Computed values

* Sc₂Hf₅Zr₄ (space group C2/m): r2SCAN mean Bader charge (Sc) 1.18 e, mean Bader charge (Hf) -0.44 e, mean Bader charge (Zr) -0.04 e